VMn (Pm-3m), double counting: fixed, kelvin: 600 by PBEsol+DMFT at 600 K with a fixed double counting -> magnetic ions' share of the states at the poorer edge of the gap by DMFT, taken as 0 if there is no gap or a wide band sets it 0.0 %, mean lasting moment of the Mn atoms by DMFT 0.2 μB